monoclinic Pd5Ge (palladium germanide) [C2/m], (11-2) surface plane, 2 Pd termination above PdGe by DFT-r2SCAN => γ_surf 1.3 J/m2